At the r2SCAN level, N11 Si6 Y3 [P4bm] shows an electron density of states mass of 2.9 m_e, an effective density of conduction states at 300 K of 1.2e+20 per cm³, a distance to the next conduction band of 0.00 eV, a hole mass of 1.7 m_e, a hole density of states mass of 1.9 m_e and an effective density of valence states at 300 K of 6.4e+19 per cm³.